Simulation summary

r2SCAN+rVV10 gives W$_2$Ba$_3$O$_9$ (R-3c) an elongation of the equilibrium shape of 1, a flatness of the equilibrium shape of 1.325, a share of the equilibrium shape on its main form of face of 67 %, a mean surface energy of the equilibrium shape of 0.68 J/m², a formation energy of a 5 nm particle of -2.895 eV per atom and a sphericity of the equilibrium shape of 0.89. r2SCAN meta-GGA predicts that GaIn$_3$O$_6$ (R-3) has an elongation of the equilibrium shape of 1, a flatness of the equilibrium shape of 1.051, a share of the equilibrium shape on its main form of face of 34 %, a mean surface energy of the equilibrium shape of 1.29 J/m², a formation energy of a 5 nm particle of -1.762 eV per atom and a sphericity of the equilibrium shape of 0.91. r2SCAN meta-GGA predicts that orthorhombic TiCaO$_3$ (Pnma) has an elongation of the equilibrium shape of 1, a flatness of the equilibrium shape of 1, a share of the equilibrium shape on its main form of face of 46 %, a mean surface energy of the equilibrium shape of 1.17 J/m², a formation energy of a 5 nm particle of -3.357 eV per atom and a sphericity of the equilibrium shape of 0.939. r2SCAN meta-GGA gives AuY (Cmcm) an elongation of the equilibrium shape of 1.06, a flatness of the equilibrium shape of 1.106, a share of the equilibrium shape on its main form of face of 45 %, a mean surface energy of the equilibrium shape of 1.12 J/m², a formation energy of a 5 nm particle of -0.743 eV per atom and a sphericity of the equilibrium shape of 0.93. r2SCAN meta-GGA gives Ir$_3$Sr$_2$O$_8$ (R-3m) an elongation of the equilibrium shape of 1, a flatness of the equilibrium shape of 1.36, a mean surface energy of the equilibrium shape of 1.067 J/m², a formation energy of a 5 nm particle of -1.472 eV per atom and a sphericity of the equilibrium shape of 0.92. r2SCAN+rVV10 gives Al$_3$Zn$_3$Sc$_2$ (Pmmm) an elongation of the equilibrium shape of 1.03, a flatness of the equilibrium shape of 1.028, a share of the equilibrium shape on its main form of face of 23 %, a mean surface energy of the equilibrium shape of 1.64 J/m², a formation energy of a 5 nm particle of -0.189 eV per atom and a sphericity of the equilibrium shape of 0.96. r2SCAN+rVV10 gives B$_6$P (R-3m) an elongation of the equilibrium shape of 1.098, a flatness of the equilibrium shape of 1, a mean surface energy of the equilibrium shape of 2.93 J/m² and a formation energy of a 5 nm particle of -0.116 eV per atom. r2SCAN meta-GGA predicts that AlB2-type Ga$_2$Ba has an elongation of the equilibrium shape of 1, a flatness of the equilibrium shape of 1, a mean surface energy of the equilibrium shape of 0.67 J/m², a formation energy of a 5 nm particle of -0.417 eV per atom, a sphericity of the equilibrium shape of 0.90 and a share of the equilibrium shape on {0001} of 2 %. r2SCAN+rVV10 gives Sc$_5$GeTa$_{18}$S$_{36}$ (P312) an elongation of the equilibrium shape of 1, a flatness of the equilibrium shape of 5.13, a share of the equilibrium shape on its main form of face of 73 %, a mean surface energy of the equilibrium shape of 0.65 J/m², a formation energy of a 5 nm particle of -1.339 eV per atom and a sphericity of the equilibrium shape of 0.61.